Computed values

Task: estimate the r2SCAN+rVV10 result for orthorhombic Sr₃GeO (Imma, no. 74).
Answer: electron effective mass along the a axis 0.21 mₑ, effective electron mass in the b direction 0.21 mₑ and electron effective mass along the c axis 0.22 mₑ

Task: estimate the HSE06+SOC result for AgCd2GaSe4 (I-42m).
Answer: intrinsic Saa(900 K) -605 μV/K and undoped thermopower at 900 K with ∇T along c -585 μV/K

Task: estimate the r²SCAN result for triclinic Ag₄SF (P1̄, no. 2).
Answer: nearest-neighbour Ag–F distance 2.30 Å and nearest-neighbour Ag–S distance 2.48 Å

Q: What does r²SCAN give for monoclinic SnZn₂La₈ (C2/m, no. 12)?
A: The total DOS at the Fermi energy calculated with SOC is 0.94 per eV per atom.

Q: What does r²SCAN give for Ti4V2Mo (R-3m)?
A: The plasma energy is 2.95 eV, the Fermi-surface rms average of vF is 3.04 ×10⁵ m/s, the product of resistivity and mean free path is 18.5 ×10⁻¹⁶ Ω m², the ωp,min is 2.88 eV, the maximum Drude plasma frequency is 3.10 eV and the resistivity–mean free path product along the best axis is 17.8 ×10⁻¹⁶ Ω m².

Task: estimate the r2SCAN with HSE06 band edges result for a Mo₂C/AlP(001) Schottky junction (remark: this method failed a lab check: a barrier's change between two contacts on one III–V crystal; this method failed a lab check: a barrier's change between two nitrides or other such compounds on Si or Ge).
Answer: n-type Schottky barrier 0.78 eV and p-type Schottky barrier 1.47 eV

Task: estimate the r2SCAN+rVV10 result for PbThCl14 (P1).
Answer: lead electric field gradient (Vzz) -26.0 ×10²¹ V/m², asymmetry parameter of the electric field gradient at Pb 0.81, thorium electric field gradient (Vzz) -34.6 ×10²¹ V/m², asymmetry parameter of the electric field gradient at Th 0.85, modulus of the thorium nuclear quadrupole coupling e²Qq/h 2599 MHz and maximum thorium nuclear quadrupole resonance (NQR) frequency 705 MHz

Task: estimate the MACE-MPA-0 (machine-learned potential) result for cubic ordered Mg₀.₂₅Zn₀.₇₅O (P4̄3m, no. 215) (uniaxial strain ∥ [001]: -3%).
Answer: volume 12.3 Å³ per atom